DFT results

| formula | symmetry | method | volume of the unit cell [Å³] | number of formula units Z |
|---|---|---|---|---|
| Ba2BiVO6 | Cmc21 | DFT-r2SCAN | 754.0 | 4 |